First-principles data

In₈Al₂P₆SbAs₃ (space group Pm, #6) / PET-MAD-S 1.6 (machine-learned potential) / unit cell volume (20 atoms) 524.7 Å³ / volume per atom 26.24 Å³
indium gallium arsenide (In₃Ga₂As₅) (space group Cm, #8) / DFT (PBE) / unit cell volume (20 atoms) 543.1 Å³ / volume per atom 27.16 Å³
9R-barium metagermanate / HSE06 hybrid DFT / unit cell volume (hexagonal axes, Z = 9) 584.9 Å³ / volume per atom 13.00 Å³
palladium zinc boride (Pd₆Zn₂B) (space group I4/m, #87) / r2SCAN meta-GGA / unit cell volume 252.0 Å³ / number of atoms in the cell 18
cubic spinel cadmium indium oxide / DFT-LDA / unit cell volume 765.4 Å³ / number of formula units Z 8
molybdenum hemicarbide (space group P-3m1, #164) / DFT (PBE) / unit cell volume (3 atoms) 37.77 Å³
beta-selenium(IV) chloride / DFT (PBEsol) / unit cell volume 2415 Å³ / number of atoms in the cell 80
tau-manganese aluminum / r2SCAN+rVV10 / unit cell volume (Z = 1) 26.55 Å³